r²SCAN+rVV10 predicts that CLa4SSe2 (space group P2/m, no. 10) has a barycentre of the filled part of the Se 4p band referenced to the Fermi energy of -3.84 eV, a number of electrons in occupied 3p states per S atom of 4.5 and a barycentre of the filled part of the S 3p band referenced to the Fermi energy of -4.52 eV.
r²SCAN+U gives CoV3(PO4)6 (space group P1) an effective density of states at the valence band edge at room temperature of 6.9e+20 cm⁻³, a separation of the two highest valence bands in the VBM spin channel of 0.00 eV and an E_VBM − E_VBM(opposite spin) of 0.05 eV.
r²SCAN+U gives Zn3Fe2(SeO3)6 (space group P21/c) a largest on-site spin moment (sphere-integrated) of 3.97 μ_B, a splitting between spin-up and spin-down bands averaged over the top 1 eV of filled states of 0.014 eV, an average spin splitting in the lowest 1 eV of unoccupied states of 0.004 eV and a min E(other magnetic orders) − min E(altermagnetic orders) of -0.1 meV per magnetic atom.
HSE06 hybrid DFT gives Ba4CuO12Sb3 (space group Im-3m, no. 229) a computed band gap of 0.2 eV.
r²SCAN+U+rVV10 gives Cl3CrTl (space group Pnma, no. 62) a net magnetic moment μ of 0.0 μB per atom.
r²SCAN+rVV10 predicts that C14H12ClNO2 (space group P-1, no. 2) has an E_above_hull of 234 meV/atom, a cohesive energy of the solid of 5.09 eV atom⁻¹ and a crystal density of 1.54 g/cm3.
r2SCAN meta-GGA predicts that Ag2CaGa2Mg (space group P-3m1, no. 164) has an average volume of calcium atoms by Bader partitioning of 15.1 Å³, an average volume of magnesium atoms by Bader partitioning of 6.3 Å³, an average volume of silver atoms by Bader partitioning of 26.9 Å³ and an average volume of gallium atoms by Bader partitioning of 23.9 Å³.
r2SCAN meta-GGA gives Ca2P2Rh3 (space group C2/m, no. 12) a G of 40.1 GPa, a Young modulus of 104 GPa, a Poisson's ratio σ of 0.29, a crystal density of 6.12 g/cm3, a bulk modulus of elasticity of 82.6 GPa and a universal anisotropy of 0.42.
r²SCAN+SOC gives BiCsNaRb (space group P-3m1, no. 164) a r2SCAN band gap with spin-orbit coupling of 0.00 eV.
r2SCAN meta-GGA gives DyCuSb2 (space group P4/nmm) a Vzz(Cu) of 0.09 ×10²¹ V/m², an EFG asymmetry (Cu) of 0.00, an absolute value of the nuclear quadrupole coupling constant of copper of 0.458 MHz and a highest ν_NQR(Cu) of 0.229 MHz.
r²SCAN+rVV10 predicts that Im-3m Na(100) on P213 RhSi(100) has a work of separation W_sep of 1.28 J/m^2, a minimum atom–atom distance between film and substrate of 2.87 Å and a contact potential across the interface of -1.90 eV.
DFT-LDA gives AsKSeTe (space group R3m, no. 160) an enthalpy of formation of -0.6 eV atom⁻¹.